First-principles data

Formula, Symmetry, Case, Theory, Remark, Result
HfSiO4, I41/amd, vacancy of Hf next to a vacancy of O, PBE0, v_Hf(-4) may not be converged, "binding energy Eb (V_Hf⁴⁻ + V_O²⁺ → (V_Hf–V_O)²⁻, positive means attraction) 3.80 eV; binding energy Eb (V_Hf⁴⁻ + V_O⁺ → (V_Hf–V_O)³⁻, positive means attraction) 2.66 eV"
glassy Ta2O5, -, "cobalt incorporated on the tantalum site (Co_Ta), mean over sites", HSE06, this method failed its lab check; a learned potential made the glass, (0/-) thermodynamic transition level above the valence band edge 1.54 eV; (0/-) thermodynamic transition level below the conduction band edge 3.34 eV; (-/2-) thermodynamic transition level above the valence band edge 1.51 eV; (-/2-) thermodynamic transition level below the conduction band edge 3.37 eV; (2-/3-) thermodynamic transition level above the valence band edge 2.59 eV; (2-/3-) thermodynamic transition level below the conduction band edge 2.30 eV
Hf3Ru4Zn, R-3m, +1% biaxial strain in the (0001) plane, r²SCAN+D3(BJ)-ATM, -, atomic volume 16 Å^3/atom
Zn2Au4Mg, No. 139, -, r²SCAN, -, Zn quadrupolar coupling constant CQ (absolute value) 2.33 MHz; highest zero-field quadrupole resonance frequency of the Zn nuclei 0.683 MHz
Cs5P2I2, Cmce, -, r²SCAN+rVV10, -, atomic volume 44 Å^3/atom
TiMnRhGe, F-43m, -1.6% biaxial strain in the (001) plane, HISS, -, calculated minimum direct band gap 1.984 eV; E(ε) − E(0) 9.586 meV/atom; mean in-plane normal stress in the tension-positive convention -7.571 GPa
UCr5P3, P21/m, "(100) surface, ending in Cr over P and Cr", r²SCAN, -, surface energy γ 1.6 J/m^2
SnCoLa5, No. 123, "-3.6% biaxial strain in the (001) plane, other dimensions held", r²SCAN, -, "near-Fermi-level density of states (DOS, window half-width ≈ 0.2 eV) 1.073 states/eV per atom; E(ε) − E(0) 29.31 meV/atom; mean in-plane normal stress in the tension-positive convention -4.636 GPa"
Pd2La2AsPO2, No. 99, at 300 K, r²SCAN, -, cubic anharmonic force as a percentage of the harmonic force at classical thermal displacements 21; percentage contribution of four-phonon processes to the scattering of heat-carrying phonons 17; wave-like tunneling share of κL in percent 4
NiHfSc, No. 62, -, r²SCAN, -, modulus of elasticity in shear 42.6 GPa; Young's modulus E 113 GPa; Poisson's ratio 0.33; volumetric mass density 8.45 g/cm3; inverse volume compressibility 108 GPa; Ranganathan–Ostoja-Starzewski anisotropy index 0.50
Nb3LaO6, No. 193, -, r²SCAN, -, incompressibility 165 GPa
InPtMg, No. 216, -, r²SCAN, -, volumetric mass density 8.79 g/cm3; cohesive energy 3.94 eV atom⁻¹; electronic DOS g(EF) 0.43 per eV per atom
monoclinic molybdenum dioxide (100) deposited on orthorhombic ScAlN2(100) [wurtzite (11-20)], -, -, r²SCAN+rVV10, this method failed a lab check: work of separation, ideal work of separation (W_sep) 2.96 J/m^2
ZnAgCa6, No. 139, -, r²SCAN, -, modulus of elasticity in shear 13.8 GPa; Young's modulus E 34.7 GPa; Poisson's ratio 0.26; volumetric mass density 2.56 g/cm3; inverse volume compressibility 24.0 GPa; Ranganathan–Ostoja-Starzewski anisotropy index 0.23
Gd3N2S, No. 164, -, r²SCAN, -, VLT (10 nm film) 80 %; spectral extent of optical hyperbolicity 0.32 eV; average interband ε₂ between 800 and 2500 nm 8.2
Si2GeO6, No. 9, -, r²SCAN+D3(BJ)-ATM, doubtful: it includes the strain energy of another functional's geometry, ΔE_mix vs. C2/c SiO2 and C2/c GeO2 9.319 meV/atom